Calculated properties

HSE06 hybrid DFT gives the hydrogen-aluminum pair (H(i)–Al(Si)) in sinoite (Si2N2O) a metastable acceptor level (0/−) above Ev of 5.63 eV, a metastable acceptor level (0/−) below Ec of 0.98 eV, a metastable double acceptor level (−/2−) above Ev of 3.88 eV and a metastable double acceptor level (−/2−) below Ec of 2.72 eV. HSE06 hybrid DFT predicts that Te on Sb's site next to a vacancy of Sb in zinc-blende GaSb (F-43m) (remark: the host may rearrange around Te_Sb–v_Sb(+2); Te_Sb–v_Sb can rearrange into a lower defect) has a metastable double donor level (2+/+) above Ev of 0.26 eV and a metastable double donor level (2+/+) below Ec of 0.50 eV. HSE06 hybrid DFT gives the vacancy-nitrogen pair (V(O)–N(O)) in InGaZnO4 (P2/m) (ordered alloy) (remark: N_O–v_O(+6) may not be converged) a metastable transition level (6+/5+) above Ev of 0.88 eV and a metastable transition level (6+/5+) below Ec of 2.10 eV. r2SCAN meta-GGA gives the hydrogen-silver pair (H(i)–Ag(Zn)) in zinc blende ZnS (F-43m) a metastable double acceptor level (−/2−) above Ev of 2.09 eV. r2SCAN meta-GGA predicts that the oxygen-vacancy pair (O(i)–V(Si)) in beta-Si3N4 (P6_3/m) (remark: v_Si–O_i(+2) can rearrange into a lower defect; v_Si–O_i can rearrange into a lower defect) has a metastable double donor level (2+/+) above Ev of 0.31 eV. HSE06 hybrid DFT predicts that the vacancy-magnesium pair (V(O)–Mg(Hf)) in monoclinic HfO2 (P2_1/c) has a metastable donor level (+/0) above Ev of 0.72 eV and a metastable donor level (+/0) below Ec of 4.97 eV. HSE06 hybrid DFT predicts that the sulfur-hafnium pair (S(O)–Hf(Ga)) in β-Ga2O3 (remark: Hf_Ga–S_O(+5) may not be converged; the host may rearrange around Hf_Ga–S_O(+5)) has a metastable transition level (5+/4+) above Ev of 1.49 eV and a metastable transition level (5+/4+) below Ec of 2.69 eV. r2SCAN meta-GGA gives the magnesium-gallium pair (Mg(Hf)–Ga(Hf)) in HfZrO4 (Pc) (ordered alloy) (remark: some electrons of Ga_Hf–Mg_Hf(-5) may be the host's own; Ga_Hf–Mg_Hf(-5) may not be converged; the host may rearrange around Ga_Hf–Mg_Hf(-5)) a metastable transition level (4−/5−) above Ev of 4.63 eV. HSE06 hybrid DFT predicts that the fluorine-carbon pair (F(O)–C(O)) in quartz (SiO2) (P3_221) (remark: the host may rearrange around C_O–F_O(+3); C_O–F_O(+3) may not be converged) has a metastable triple donor level (3+/2+) above Ev of 1.20 eV and a metastable triple donor level (3+/2+) below Ec of 6.59 eV. HSE06 hybrid DFT gives the carbon-boron pair (C(N)–B(N)) in hexagonal BN (remark: B_N–C_N(+3) may not be converged) a metastable triple donor level (3+/2+) above Ev of 0.75 eV and a metastable triple donor level (3+/2+) below Ec of 4.81 eV. r2SCAN meta-GGA predicts that the germanium-carbon pair (Ge(Al)–C(Al)) in alpha-Al2O3 (remark: C_Al–Ge_Al(-4) can rearrange into a lower defect; C_Al–Ge_Al(-4) has rearranged away from the named sites; the host may rearrange around C_Al–Ge_Al(-4); C_Al–Ge_Al(-4) may not be converged) has a metastable transition level (4−/5−) above Ev of 7.01 eV.